First-principles data

Al8P5Sb3 (Pm), +2.25% biaxial strain in the (010) plane by r2SCAN meta-GGA => lowest zone-center optical phonon frequency (negative if imaginary) 52.32 cm-1
PtAu3 (C2/m), +2.4% biaxial strain in the (001) plane, other dimensions held by SevenNet-l3i5 (machine-learned potential) => lowest zone-center optical phonon frequency (negative if imaginary) 36.18 cm-1
antiperovskite SnSr₃O, +2.4% (001) biaxial strain, out-of-plane dimension fixed by r2SCAN meta-GGA => lowest zone-center optical phonon frequency (negative if imaginary) 73.61 cm-1
InAl3P3Sb (P3m1) by r2SCAN meta-GGA => lowest zone-center optical phonon frequency (negative if imaginary) 51.24 cm-1
AgLiY₂Sr₂Se₆ (Amm2) by DFT (PBEsol) => lowest zone-center optical phonon frequency (negative if imaginary) 38.30 cm-1, one-third of the trace of the high-frequency dielectric tensor 7.172, directionally averaged long-wavelength refractive index 2.678
Na₂CsAs (R-3m) by DFT (PBEsol) => lowest zone-center optical phonon frequency (negative if imaginary) 29.03 cm-1
In4AsSb3 (R3m) by MACE-MPA-0 (machine-learned potential) => lowest zone-center optical phonon frequency (negative if imaginary) 28.82 cm-1
Ga₂InScN₄ (P3m1), at a pressure of 1.5 GPa by DFT (PBEsol) => lowest zone-center optical phonon frequency (negative if imaginary) 75.45 cm-1, Tr(κL)/3 at 300 K 47.74 W/m-K, κL perpendicular to c at 300 K 59.10 W/m-K, c-axis lattice thermal conductivity at 300 K 25.02 W/m-K, isotopically pure lattice thermal conductivity κ_pure at 300 K, averaged over x, y and z 49.69 W/m-K
MnFe2Pt (R-3m) by DFT (PBEsol) (remark: not the ground state) => lowest zone-center optical phonon frequency (negative if imaginary) 76.47 cm-1
NbTiCN (P4mm) by DFT (PBEsol) => lowest zone-center optical phonon frequency (negative if imaginary) 142.7 cm-1
Si6GeCSn4 (C2), +2.4% biaxial strain in the (001) plane by PET-MAD-S 1.6 (machine-learned potential) => lowest zone-center optical phonon frequency (negative if imaginary) 79.84 cm-1
Pb₂MgS₃ (Immm) by r2SCAN meta-GGA => lowest zone-center optical phonon frequency (negative if imaginary) -95.20 cm-1
AlGeO3 (P-31m) by MACE-MPA-0 (machine-learned potential) => lowest zone-center optical phonon frequency (negative if imaginary) 188.1 cm-1
InFe₂Sc (Fm-3m) by SevenNet-0 (machine-learned potential) => lowest zone-center optical phonon frequency (negative if imaginary) 79.53 cm-1
SnGeSe₄ (P-42c) by DFT (PBEsol) => lowest zone-center optical phonon frequency (negative if imaginary) 41.15 cm-1, Tr(κL)/3 at 300 K 0.718 W/m-K, κL perpendicular to c at 300 K 0.675 W/m-K, c-axis lattice thermal conductivity at 300 K 0.803 W/m-K, isotopically pure lattice thermal conductivity κ_pure at 300 K, averaged over x, y and z 0.727 W/m-K
Zn₃MgS₄ (P3m1), in the MgCd₃S₄ lattice by DFT-LDA => lowest zone-center optical phonon frequency (negative if imaginary) 55.95 cm-1
BaSbO₃ (R-3), -2.25% (11-20) biaxial strain by DFT (PBEsol) => lowest zone-center optical phonon frequency (negative if imaginary) 57.59 cm-1
In₂AlAg₃Te₆ (C2) by r2SCAN meta-GGA => lowest zone-center optical phonon frequency (negative if imaginary) 31.03 cm-1
Sn₂Si₇C (R3m), -1.5% (0001) biaxial strain by r2SCAN meta-GGA => lowest zone-center optical phonon frequency (negative if imaginary) 51.39 cm-1
Cu₂SrTe₂ (I4/mmm) by optPBE-vdW => lowest zone-center optical phonon frequency (negative if imaginary) 38.17 cm-1
CdNaCs₂F₆ (Fm-3m), +3.6% (001) biaxial strain, out-of-plane dimension fixed by r2SCAN meta-GGA => lowest zone-center optical phonon frequency (negative if imaginary) 61.62 cm-1
PtRh₂YB (P4/mmm) by PET-OMat-S (machine-learned potential) => lowest zone-center optical phonon frequency (negative if imaginary) 83.07 cm-1
Ir₃Mn (Pm-3m) by r2SCAN meta-GGA => lowest zone-center optical phonon frequency (negative if imaginary) 98.48 cm-1
Sn₃CuBa (I4mm), +1% (100) biaxial strain, out-of-plane dimension fixed by MACE-MPA-0 (machine-learned potential) => lowest zone-center optical phonon frequency (negative if imaginary) 55.76 cm-1
Si₂CN₄ (Aea2) by r2SCAN+D4 => lowest zone-center optical phonon frequency (negative if imaginary) 96.03 cm-1, one-third of the trace of the high-frequency dielectric tensor 3.348, directionally averaged long-wavelength refractive index 1.830
Pt3Au2Cu (P-3m1) by SevenNet-l3i5 (machine-learned potential) => lowest zone-center optical phonon frequency (negative if imaginary) 22.24 cm-1
AuCN (gold monocyanide) (P6mm) by r2SCAN+D3(BJ) => lowest zone-center optical phonon frequency (negative if imaginary) 229.9 cm-1
WTi₂ (I4/mmm), +3% (001) biaxial strain, out-of-plane dimension fixed by r2SCAN meta-GGA => lowest zone-center optical phonon frequency (negative if imaginary) 142.4 cm-1
Sb₂Te₂Se (P2₁/m) by DFT (PBEsol) => lowest zone-center optical phonon frequency (negative if imaginary) 31.05 cm-1
CoAuCu (P3m1), +3% biaxial strain in the (11-20) plane by MACE-MPA-0 (machine-learned potential) => lowest zone-center optical phonon frequency (negative if imaginary) 56.00 cm-1
SnHgCuAgTe₄ (I-4), at a pressure of 8 GPa by PET-OMAD-S (machine-learned potential) => lowest zone-center optical phonon frequency (negative if imaginary) -29.92 cm-1
MgBiSbF12 (P1), +1.5% biaxial strain in the (001) plane by HSE06+D3(BJ) => lowest zone-center optical phonon frequency (negative if imaginary) 66.86 cm-1